Calculated properties

* β-NaFeO2-type cadmium germanium nitride: r2SCAN root-mean-square displacement of nitrogen atoms along a at 298 K 0.073 Å, rms displacement of N along the b axis at 298 K 0.069 Å, rms thermal displacement of N atoms parallel to c at 298 K 0.071 Å
* MgTiW(PO4)3 (#9): r²SCAN+U root-mean-square displacement of tungsten atoms along a at 298 K 0.059 Å, rms displacement of W along the b axis at 298 K 0.066 Å, rms thermal displacement of W atoms parallel to c at 298 K 0.061 Å, root-mean-square displacement of phosphorus atoms along a at 298 K 0.073 Å, rms displacement of P along the b axis at 298 K 0.066 Å, rms thermal displacement of P atoms parallel to c at 298 K 0.071 Å
* Cs3AuGe4 (#59): r2SCAN root-mean-square displacement of germanium atoms along a at 298 K 0.168 Å, rms displacement of Ge along the b axis at 298 K 0.164 Å, rms thermal displacement of Ge atoms parallel to c at 298 K 0.121 Å
* NiPtGeO6 (#163): r²SCAN+U rms thermal displacement of Ni atoms parallel to c at 298 K 0.068 Å, u_rms,⊥c(Ni, 298 K) 0.065 Å, rms thermal displacement of Pt atoms parallel to c at 298 K 0.058 Å, u_rms,⊥c(Pt, 298 K) 0.048 Å, rms thermal displacement of Ge atoms parallel to c at 298 K 0.068 Å, u_rms,⊥c(Ge, 298 K) 0.058 Å
* BaAg2Ge2 (#139): r2SCAN rms thermal displacement of Ba atoms parallel to c at 298 K 0.104 Å, u_rms,⊥c(Ba, 298 K) 0.088 Å, rms thermal displacement of Ag atoms parallel to c at 298 K 0.106 Å, u_rms,⊥c(Ag, 298 K) 0.130 Å, rms thermal displacement of Ge atoms parallel to c at 298 K 0.102 Å, u_rms,⊥c(Ge, 298 K) 0.101 Å
* YHfSbO6 (#163): r2SCAN rms thermal displacement of Y atoms parallel to c at 298 K 0.063 Å, u_rms,⊥c(Y, 298 K) 0.072 Å, rms thermal displacement of Hf atoms parallel to c at 298 K 0.082 Å, u_rms,⊥c(Hf, 298 K) 0.057 Å, rms thermal displacement of Sb atoms parallel to c at 298 K 0.065 Å, u_rms,⊥c(Sb, 298 K) 0.054 Å
* Nb2MoO6 (#13): r²SCAN+U root-mean-square displacement of oxygen atoms along a at 298 K 0.076 Å, rms displacement of O along the b axis at 298 K 0.073 Å, rms thermal displacement of O atoms parallel to c at 298 K 0.073 Å
* CoFeAlO4 (#91): r²SCAN+U rms thermal displacement of O atoms parallel to c at 298 K 0.067 Å, u_rms,⊥c(O, 298 K) 0.066 Å